First-principles data

crystal, space group, theory, result
triclinic K3Gd(C2O4)3·3H2O, #2, r2SCAN+rVV10, effective density of states in the valence band at room temperature 8.3e+20 cm^-3; separation of the two highest valence bands in the VBM spin channel 0.00 eV; absolute VBM↑–VBM↓ separation 0.00 eV
CeTiF6, Immm, r2SCAN+U, effective density of states in the valence band at room temperature 6.4e+20 cm^-3; separation of the two highest valence bands in the VBM spin channel 0.07 eV
hexagonal Ba5ClO15Os3, #185, r2SCAN, effective density of states in the valence band at room temperature 1.1e+21 cm^-3; separation of the two highest valence bands in the VBM spin channel 0.00 eV; absolute VBM↑–VBM↓ separation 1.23 eV
monoclinic Ag2PdF7 (silver palladium fluoride), #15, r2SCAN, effective density of states in the valence band at room temperature 3.6e+20 cm^-3; separation of the two highest valence bands in the VBM spin channel 0.00 eV; absolute VBM↑–VBM↓ separation 0.12 eV
triclinic NaPuS4Si, #2, r2SCAN, effective density of states in the valence band at room temperature 8.3e+20 cm^-3; separation of the two highest valence bands in the VBM spin channel 0.00 eV; absolute VBM↑–VBM↓ separation 1.13 eV
cubic NaTl2MoF6 (sodium thallium molybdenum fluoride), #225, r2SCAN+U, effective density of states in the valence band at room temperature 2.1e+21 cm^-3; separation of the two highest valence bands in the VBM spin channel 0.00 eV; absolute VBM↑–VBM↓ separation 1.80 eV
rhombohedral NiSc7Cl12 (nickel scandium chloride), #148, r2SCAN, effective density of states in the valence band at room temperature 2.3e+20 cm^-3; separation of the two highest valence bands in the VBM spin channel 0.37 eV; absolute VBM↑–VBM↓ separation 0.44 eV
rhombohedral Mg2MnSnO6 (magnesium manganese tin oxide), #146, r2SCAN+U, effective density of states in the valence band at room temperature 1.6e+21 cm^-3; separation of the two highest valence bands in the VBM spin channel 0.02 eV; absolute VBM↑–VBM↓ separation 0.11 eV
monoclinic CaMn3O14P4, #14, r2SCAN+U, effective density of states in the valence band at room temperature 8.8e+20 cm^-3; separation of the two highest valence bands in the VBM spin channel 0.00 eV; absolute VBM↑–VBM↓ separation 0.08 eV
triclinic C18H16CoN14O2, #2, r2SCAN+rVV10, effective density of states in the valence band at room temperature 6.9e+20 cm^-3; separation of the two highest valence bands in the VBM spin channel 0.01 eV; absolute VBM↑–VBM↓ separation 0.34 eV
monoclinic BaMn2O8P2, #5, r2SCAN+U, effective density of states in the valence band at room temperature 2.3e+20 cm^-3; separation of the two highest valence bands in the VBM spin channel 0.02 eV; absolute VBM↑–VBM↓ separation 0.12 eV
cubic YIG, #230, r2SCAN+U, effective density of states in the valence band at room temperature 7.2e+19 cm^-3; separation of the two highest valence bands in the VBM spin channel 0.00 eV; absolute VBM↑–VBM↓ separation 0.11 eV
monoclinic BaMo2O14P3, #9, r2SCAN+U, effective density of states in the valence band at room temperature 5.1e+19 cm^-3; separation of the two highest valence bands in the VBM spin channel 0.04 eV; absolute VBM↑–VBM↓ separation 1.27 eV